{"compound": "orthorhombic FeGaO3", "space_group": "No. 33", "method": "r2SCAN+U", "elastic constant (C11) [GPa]": 317, "elastic constant (C12) [GPa]": 150, "elastic constant (C13) [GPa]": 134, "elastic constant (C22) [GPa]": 288, "elastic constant (C23) [GPa]": 141, "elastic constant (C33) [GPa]": 281}
{"compound": "MnInAlTe4", "space_group": "No. 82", "method": "r2SCAN+rVV10 and PBEsol+U", "elastic constant (C16) [GPa]": -0.1}
{"compound": "C2H10GaN", "space_group": "No. 15", "method": "r2SCAN+rVV10", "elastic constant (C46) [GPa]": 0.3}
{"compound": "Pd2GeO6", "space_group": "No. 58", "method": "r²SCAN", "elastic constant (C44) [GPa]": 131, "elastic constant (C55) [GPa]": 84.4, "elastic constant (C66) [GPa]": 106}
{"compound": "C10H8Br2CdCl2N2", "space_group": "P21/c", "method": "r2SCAN+rVV10", "elastic constant (C46) [GPa]": 3.8}
{"compound": "ordered YMg0.25Zn0.75", "space_group": "No. 47", "method": "r²SCAN", "elastic constant (C11) [GPa]": 89.3, "elastic constant (C12) [GPa]": 42.9, "elastic constant (C13) [GPa]": 46.7, "elastic constant (C22) [GPa]": 110, "elastic constant (C23) [GPa]": 17.6, "elastic constant (C33) [GPa]": 112}
{"compound": "SrPdAl5", "space_group": "No. 123", "method": "r²SCAN", "elastic constant (C11) [GPa]": 164, "elastic constant (C12) [GPa]": 24.2, "elastic constant (C13) [GPa]": 32.5, "elastic constant (C33) [GPa]": 157, "elastic constant (C44) [GPa]": 55.0, "elastic constant (C66) [GPa]": 44.1}
{"compound": "LuCo2Ge2", "space_group": "I4/mmm", "method": "r²SCAN", "elastic constant (C11) [GPa]": 205, "elastic constant (C12) [GPa]": 64.7, "elastic constant (C13) [GPa]": 75.7, "elastic constant (C33) [GPa]": 227, "elastic constant (C44) [GPa]": 85.8, "elastic constant (C66) [GPa]": 94.6}
{"compound": "ThPt2Si2", "space_group": "No. 129", "method": "r²SCAN", "elastic constant (C11) [GPa]": 278, "elastic constant (C12) [GPa]": 108, "elastic constant (C13) [GPa]": 146, "elastic constant (C33) [GPa]": 274, "elastic constant (C44) [GPa]": 95.3, "elastic constant (C66) [GPa]": 44.9}
{"compound": "BaAgCrSe3", "space_group": "P21/m", "method": "r²SCAN", "elastic constant (C46) [GPa]": -2.0}
{"compound": "GeO", "space_group": "I4/m", "method": "r2SCAN+rVV10", "remark": "elastically unstable", "elastic constant (C16) [GPa]": 0.5}
{"compound": "RbFeBP2O8(OH)", "space_group": "No. 14", "method": "r2SCAN+U", "elastic constant (C46) [GPa]": 21.5}
{"compound": "CoGe", "space_group": "No. 191", "method": "r²SCAN", "elastic constant (C11) [GPa]": 327, "elastic constant (C12) [GPa]": 122, "elastic constant (C13) [GPa]": 87.6, "elastic constant (C33) [GPa]": 358, "elastic constant (C44) [GPa]": 96.8}
{"compound": "CaMnIrGe2", "space_group": "No. 119", "method": "r²SCAN", "elastic constant (C11) [GPa]": 168, "elastic constant (C12) [GPa]": 65.7, "elastic constant (C13) [GPa]": 72.2, "elastic constant (C33) [GPa]": 168, "elastic constant (C44) [GPa]": 60.9, "elastic constant (C66) [GPa]": 59.9}
{"compound": "CuMnAsS4", "space_group": "No. 74", "method": "r²SCAN", "elastic constant (C44) [GPa]": 48.3, "elastic constant (C55) [GPa]": 45.3, "elastic constant (C66) [GPa]": 22.5}
{"compound": "CuCrP2S6", "space_group": "No. 14", "method": "r2SCAN+rVV10", "elastic constant (C44) [GPa]": 9.3, "elastic constant (C55) [GPa]": 8.8, "elastic constant (C66) [GPa]": 45.3, "elastic constant (C15) [GPa]": 0.2, "elastic constant (C25) [GPa]": -1.2, "elastic constant (C35) [GPa]": -0.7}
{"compound": "Co2FeGeO6", "space_group": "No. 146", "method": "r2SCAN+U", "elastic constant (C15) [GPa]": -1.2}
{"compound": "PdNF", "space_group": "P-1", "method": "r2SCAN+rVV10", "elastic constant (C44) [GPa]": 48.0, "elastic constant (C55) [GPa]": 9.0, "elastic constant (C66) [GPa]": 18.7, "elastic constant (C14) [GPa]": 0.6, "elastic constant (C15) [GPa]": 2.6, "elastic constant (C16) [GPa]": -11.2}
{"compound": "CaZrIr", "space_group": "No. 129", "method": "r²SCAN", "elastic constant (C11) [GPa]": 129, "elastic constant (C12) [GPa]": 62.9, "elastic constant (C13) [GPa]": 54.8, "elastic constant (C33) [GPa]": 83.3, "elastic constant (C44) [GPa]": 4.5, "elastic constant (C66) [GPa]": 40.3}
{"compound": "VPO4", "space_group": "No. 62", "method": "r2SCAN+U", "elastic constant (C44) [GPa]": 49.2, "elastic constant (C55) [GPa]": 45.2, "elastic constant (C66) [GPa]": 65.7}
{"compound": "RhRuO4", "space_group": "No. 14", "method": "r²SCAN", "elastic constant (C11) [GPa]": 395, "elastic constant (C12) [GPa]": 232, "elastic constant (C13) [GPa]": 196, "elastic constant (C22) [GPa]": 307, "elastic constant (C23) [GPa]": 209, "elastic constant (C33) [GPa]": 484}
{"compound": "Sr3Pd2Zn2P4", "space_group": "P-3m1", "method": "r²SCAN", "elastic constant (C11) [GPa]": 150, "elastic constant (C12) [GPa]": 64.8, "elastic constant (C13) [GPa]": 37.6, "elastic constant (C33) [GPa]": 120, "elastic constant (C44) [GPa]": 35.5, "elastic constant (C14) [GPa]": -3.9}
{"compound": "ordered W0.5Mo0.5S2", "space_group": "No. 187", "method": "r2SCAN+rVV10 and r2SCAN", "elastic constant (C11) [GPa]": 245, "elastic constant (C12) [GPa]": 60.2, "elastic constant (C13) [GPa]": 10.4, "elastic constant (C33) [GPa]": 48.6, "elastic constant (C44) [GPa]": 15.5}
{"compound": "AgIn3Se5", "space_group": "No. 1", "method": "r2SCAN+rVV10", "elastic constant (C11) [GPa]": 45.7, "elastic constant (C12) [GPa]": 30.7, "elastic constant (C13) [GPa]": 29.3, "elastic constant (C22) [GPa]": 61.6, "elastic constant (C23) [GPa]": 20.8, "elastic constant (C33) [GPa]": 51.1}